First-principles data

According to hybrid DFT (HSE06), SrCu2S2 in C2/m has a calculated smallest valence-to-conduction band separation at the same k-point of 2.14 eV.